{"formula": "Ti5CN4", "sg": "R-3m", "case": "partner: Ni(111)", "xc": "a learned potential, on a structure that it relaxed and DFT didn't", "MLIP work of adhesion Wad with Ni(111) (MLIP-relaxed structure, no DFT relaxation) [J m-2]": 2.71, "wetting ratio Wad/2γ with Ni(111) (ML potential at its own optimized geometry, not DFT-optimized)": 0.57, "interfacial energy γ_int against Ni(111) computed and optimized with a machine learning interatomic potential without DFT optimization [J m-2]": 1.56}